Simulation summary

Compound & Symmetry & Functional & Energy spacing of the two uppermost valence bands [eV] \\
\hline
CeTl$_{3}$F$_{7}$ & Cm & DFT-r2SCAN & 0.03 \\
HoLa$_{2}$Tl$_{3}$Se$_{6}$ & C2/m & r2SCAN+rVV10 & 0.99 \\
ScErO$_{2}$Te & P2$_{1}$/m & DFT-r2SCAN & 0.53 \\
Dion–Jacobson layered perovskite Nb$_{2}$LaRbO$_{7}$ & P4/mmm & DFT-r2SCAN & 0.00 \\
AgRhF4 & P21/c & DFT-r2SCAN & 0.44 \\
C$_{13}$H$_{15}$NO$_{2}$ & P$\bar{1}$ & r2SCAN+rVV10 & 0.05 \\
ordered Cd$_{0.2}$Zn$_{0.8}$Se & P3m1 & DFT-r2SCAN & 0.00 \\
Na2PrDyO4 & I-4m2 & DFT-r2SCAN & 0.00 \\